According to PBEsol+U, wolframite-type MnMoO4 [P2/c] (-0.75% biaxial strain in the (001) plane) has a calculated energy gap of 0.86 eV.
At the HSE level, the Ga-N pair (Ga(Zn)–N(O)) in InGaZnO4 (IGZO) [P2/m] (an ordered alloy) shows a M_tot (q = +1) of 1 Bohr magnetons and a M_tot (q = 0) of 0 Bohr magnetons.